r2SCAN+rVV10 run on trigonal Ca(OH)2 (0001) on top of cubic CoSi2 (111) (remark: an idealized interface; this method failed its lab check) finished: inverse interface capacitance with relaxed ions = 2.1 m²/F, added equivalent oxide thickness with relaxed ions = 0.7 Å
r2SCAN+rVV10 run on t-ZrO2 (001) on top of tetragonal WSi2 (001) (remark: an idealized interface; this method failed its lab check) finished: inverse interface capacitance with relaxed ions = 0.0 m²/F, added equivalent oxide thickness with relaxed ions = 0.0 Å